Zr7ReN8 (Fm-3m), (210)-oriented surface
functional: PBEsol
surface energy: 2.18 J/m²

stannite Cu2CdSiTe4, (102)-oriented surface
functional: r2SCAN+rVV10
surface energy: 0.51 J/m²

MnV2O5 (Cmcm), (110)-oriented surface
functional: r2SCAN+U+rVV10
surface energy: 1.01 J/m²

AuNiBi2 (P-3m1), (10-10)-oriented surface, 15.0 Å film
functional: HSE06
remark: doubtful: it includes the strain energy of another functional's geometry
surface energy: 0.54 J/m²

La2OS2 (Cmc21), (010) surface, 15.3 Å film
functional: PBEsol+D3
remark: doubtful: it includes the strain energy of another functional's geometry
surface energy: 1.10 J/m²

orthorhombic SrGe2, (100)-oriented surface
functional: r²SCAN
surface energy: 0.54 J/m²

Co4Ni (Immm), (001)-oriented surface, 12.2 Å film
functional: SevenNet-0 (machine-learned potential)
surface energy: 2.17 J/m²

CoTeO3 (Pbca), (100) surface
functional: r²SCAN
surface energy: 0.35 J/m²

NaPt3B (P6/mmm), (10-13) surface
functional: r²SCAN
surface energy: 1.61 J/m²

Zr3As2 (Pnma), (001)-oriented surface, 10.1 Å film
functional: r²SCAN
surface energy: 1.85 J/m²

Ag2CuAsS4 (I-4), (110)-oriented surface, top layer half a plane of AgCu, then S
functional: r²SCAN
surface energy: 0.41 J/m²

CaAu2Al (Pnma), (100)-oriented surface, 3.7 Å film
functional: LDA
remark: doubtful: it includes the strain energy of another functional's geometry
surface energy: 1.34 J/m²

La3Rh2NiSn3 (P-62m), (10-10)-oriented surface, 12.9 Å film
functional: r²SCAN
surface energy: 1.10 J/m²

La2I5 (P2_1/m), (110)-oriented surface, 7.7 Å film
functional: PBEsol
surface energy: 0.19 J/m²

KTlGeTe5 (I4/mcm), (101)-oriented surface
functional: r2SCAN+rVV10
remark: perhaps lowered by a distortion
surface energy: 0.36 J/m²

Hf2Zn3 (Cmcm), (111)-oriented surface
functional: r²SCAN
surface energy: 1.75 J/m²

Zr2Ge (I4/mcm), (001)-oriented surface
functional: r²SCAN
surface energy: 2.01 J/m²

Li4TeO5 (P-1), (-111)-oriented surface
functional: r²SCAN
surface energy: 0.78 J/m²

Ta2Mn3Ru (P63/mmc), (0001) surface
functional: r²SCAN
surface energy: 2.83 J/m²

HgCd2S3 (Cmc2_1), (310)-oriented surface
functional: r²SCAN
surface energy: 0.34 J/m²

BaSnS3 (Pnma), (011)-oriented surface
functional: r2SCAN+rVV10
surface energy: 0.56 J/m²

PrZn2P2 (P-3m1), (10-13)-oriented surface
functional: r²SCAN
surface energy: 0.63 J/m²

Cs2SrCdI6 (P2_1/c), (10-2)-oriented surface
functional: r2SCAN+rVV10
remark: perhaps lowered by a distortion
surface energy: 0.30 J/m²

Cd5HgO6 (C2/m), (010)-oriented surface, 15.0 Å film
functional: PET-MAD-S 1.6 (machine-learned potential)
surface energy: 1.53 J/m²